Simulation summary

Calculations on neutral antisite Ga on the As sublattice (site 3 of 3) in Al5 As3 Ga1 P3 (Pm) (24-atom cell, from the pure elements) with r²SCAN (remark: doubtful) yield a defect formation energy of 3.3 eV.
With PET-OMat-S (machine-learned potential), we obtain for C1 Se2 V6 (C2/m) a volume of 13 Å³ per atom.